DFT results

Crystal  Symmetry  Theory  Vibrational entropy S_vib at T = 50 K [J/(mol K)]  Vibrational entropy S_vib at T = 100 K [J/(mol K)]  Vibrational entropy S_vib at T = 200 K [J/(mol K)]  Vibrational entropy S_vib at T = 298 K [J/(mol K)]  Vibrational entropy S_vib at T = 600 K [J/(mol K)]  Vibrational entropy S_vib at T = 1000 K [J/(mol K)]  expt.
ordered Mg₀.₅Cd₀.₅S  P3m1  r²SCAN  8.2  21.2  44.4  61.6  94.6  119.6  -
MgCu4In  F-43m  r²SCAN  21.0  71.4  153.6  208.8  310.2  385.8  -
Mn₂GaCr₃Se₈  R3̄m  r²SCAN  43  151  336  463  699  876  -
PbZrO3  Pbam  r²SCAN  18.5  47.0  98.0  136.5  215.5  277.5  -
ZrSe  Pnma  r²SCAN  4.4  19.4  46.2  64.4  98.2  123.4  -
Li₂CoGeS₄  Pc  r²SCAN  17.6  57.6  139.2  204.0  332.8  432.8  -
chalcopyrite AgGaS₂  I4̄2d  r²SCAN  23.6  54.0  102.4  137.2  203.2  253.6  standard entropy 145.1 J/(mol K) (298 K, EMF)
SrCaAs2  P-62m  r2SCAN+rVV10  15.6  52.4  109.2  146.8  214.8  265.2  -
Ca₃Ga₃TaSi₂O₁₄  P321  r²SCAN  37  120  292  439  768  1042  -
V2SiO5  Fddd  r2SCAN+U  4.0  22.4  72.8  120.8  232.0  326.4  -
FeV₂O₆  C2/m  r2SCAN+U  9.0  37.8  106.2  164.7  295.2  403.2  FeV2O6 (phase not stated): standard entropy 197 J/(mol K) (298 K)
V2Cr2C3  C2/m  r²SCAN  2.1  16.8  61.6  105.0  204.4  288.4  -
CdSeO₃  Pnma  r²SCAN  11.5  37.5  83.5  120.0  195.5  256.5  CdSeO3 (phase not stated): standard entropy 34 cal/(mol K) (298 K)
MoO3  P63/m  r²SCAN  6.4  21.6  53.6  79.6  136.4  184.0  MoO3 (Pnma): standard entropy 77.74 J/(mol K) (298.15 K)
Cs₄Pa₃O₁₀  I4/mmm  r²SCAN  61  175  374  517  796  1006  -
AlSbO₃  R3̄  r2SCAN+rVV10  6.0  19.5  51.5  82.0  153.5  213.5  -